| formula | space group | case | theory | remark | result |
|---|---|---|---|---|---|
| thallium hafnium selenide Tl2HfSe3 | P21/m, no. 11 | (010)-oriented surface, 4.0 Å thick film | HSE06 | - | E_vac − E_CBM 3.16 eV |
| Ca3Ge2As4 | P21/c, no. 14 | holes | r²SCAN with spin–orbit coupling | The undoped crystal's own electrons and holes change the coefficient by 10 μV/K or more up to 10¹⁸ per cm³ at 900 K, and the second set's often at heavier doping and lower temperature too. Those values hang on the gap, and on giving electrons and holes the same relaxation time. r2SCAN usually makes a gap too narrow. In the DFT code and without spin-orbit coupling, HSE06 gives these bands a gap of 1.22 eV | absolute Seebeck coefficient S(T = 300 K) at doping level N = 1e+18 cm⁻³ 426 μV/K; absolute Seebeck coefficient S(T = 300 K) at doping level N = 1e+19 cm⁻³ 233 μV/K; absolute Seebeck coefficient S(T = 300 K) at doping level N = 1e+20 cm⁻³ 77 μV/K; absolute Seebeck coefficient S(T = 300 K) at doping level N = 1e+21 cm⁻³ 39 μV/K |
| Co2Ag2Cu3 | I4mm | - | PET-OMat-S (machine-learned potential) | without LO-TO splitting | maximum zone-center phonon frequency (no LO-TO splitting) 245 1/cm |
| U-Co-Al compound U2Co3Al | P63/mmc, no. 194 | - | r2SCAN | - | E_f -0.21 eV per atom |